Task: estimate the hybrid DFT (HSE06) result for BiWSbO6 in C2.
Answer: conventional cell volume 517.3 Å³, number of formula units Z 4 and volume per atom 14.37 Å³

Task: estimate the rev-vdW-DF2 result for orthorhombic GeS in Pnma.
Answer: unit-cell volume 167.3 Å³ and number of formula units Z 4

Q: What does DFT (PBEsol) give for gupeiite (triiron silicide)?
A: The cell volume V (16 atoms) is 171.5 Å³.

Q: What does r²SCAN+rVV10 give for KAg3S2 in C2/m?
A: The cell volume (Z = 4) is 519.4 Å³.

Task: estimate the r²SCAN+rVV10 result for TiSTe in #156.
Answer: volume of the unit cell 213.0 Å³ and number of formula units Z 3

Task: estimate the DFT (PBEsol) result for NiInSn2 in #187.
Answer: cell volume (Z = 2) 175.9 Å³

Q: What does r²SCAN0 give for K4Hf2(O2)F10 in #12?
A: The cell volume (36 atoms) is 525.2 Å³.

Task: estimate the vdW-DF3-opt2 result for Eu2ZnGe2OS6 in P-421m.
Answer: unit-cell volume 529.4 Å³ and number of formula units Z 2

Q: What does rev-vdW-DF2 give for MoCrTe4 in #187?
A: The cell volume V is 152.4 Å³ and the number of atoms in the cell is 6.

Q: What does DFT (PBE) give for VIr5Ag2B2 in #127?
A: The cell volume V (20 atoms) is 269.8 Å³ and the volume per atom is 13.49 Å³.

Task: estimate the MACE-MPA-0 (machine-learned potential) result for Sb2FeGaO6 in #146.
Answer: unit-cell volume (hexagonal axes, Z = 3) 405.3 Å³

Q: What does hybrid DFT (HSE06) give for ordered NaBr0.5I0.5 in #74?
A: The unit cell volume (32 atoms) is 973.3 Å³.

Task: estimate the r²SCAN+rVV10 result for CuMg3AlTe5 in #21.
Answer: unit-cell volume (Z = 4) 1228 Å³

Task: estimate the SevenNet-0 (machine-learned potential) result for Rb2SrSnTe4 in I-42m.
Answer: conventional cell volume 644.3 Å³ and number of formula units Z 2

Task: estimate the DFT (LDA) result for Pt2B in #194.
Answer: unit-cell volume (Z = 2) 73.86 Å³

Q: What does SevenNet-0 (machine-learned potential) give for Ge2Si3C3Sn2 in #160?
A: The cell volume (hexagonal axes) is 495.0 Å³, the number of atoms in the cell is 30 and the volume per atom is 16.50 Å³.

Task: estimate the r²SCAN+rVV10 result for YAgTe2 in #12.
Answer: unit cell volume 485.8 Å³ and number of formula units Z 4

Q: What does DFT (r2SCAN) give for BaPd4In4 in #87?
A: The volume of the conventional unit cell (Z = 2) is 433.3 Å³.

Q: What does r²SCAN+U+rVV10 give for manganese(II,III) oxide in #141?
A: The cell volume V (Z = 4) is 313.3 Å³.

Q: What does PET-OMat-S (machine-learned potential) give for Ge3Pb4C5 in #156?
A: The cell volume V is 219.6 Å³ and the number of atoms in the cell is 12.

Q: What does hybrid DFT (HSE06) give for B9C2N9 in #160?
A: The unit-cell volume (hexagonal axes) is 348.0 Å³ and the number of atoms in the cell is 60.

Task: estimate the DFT (r2SCAN) result for NiMo2S4 in #2.
Answer: volume of the conventional unit cell 222.9 Å³, number of formula units Z 2 and volume per atom 15.92 Å³

Q: What does DFT (r2SCAN) give for AgAuIn2S4 in #82?
A: The unit-cell volume (16 atoms) is 390.1 Å³.

Task: estimate the vdW-DF3-opt1 result for Cs2PdClBr3 in Amm2.
Answer: unit cell volume (Z = 2) 534.2 Å³

Task: estimate the PW91 result for ZnTlGe in #186.
Answer: cell volume 159.2 Å³ and number of atoms in the cell 6

Q: What does SevenNet-0 (machine-learned potential) give for Mo3Pt5 in #55?
A: The unit cell volume (16 atoms) is 249.3 Å³.

Task: estimate the DFT (r2SCAN) result for RuIrNi3Al5 in #99.
Answer: unit cell volume 124.2 Å³ and number of formula units Z 1

Q: What does r²SCAN+rVV10 give for Hg2SO4 in P2/c?
A: The cell volume V is 229.3 Å³ and the number of formula units Z is 2.

Task: estimate the PET-OMAD-S (machine-learned potential) result for Pb3Se2Te in #12.
Answer: cell volume V (Z = 2) 361.5 Å³ and volume per atom 30.12 Å³

Task: estimate the PET-OMat-S (machine-learned potential) result for Al3N2P in #157.
Answer: unit cell volume 162.0 Å³ and number of atoms in the cell 12

Q: What does DFT (r2SCAN) give for TaWC2 in P-6m2?
A: The unit cell volume (4 atoms) is 43.72 Å³.

Task: estimate the AM05 result for RbTlSnF6 in #156.
Answer: unit-cell volume (Z = 1) 161.4 Å³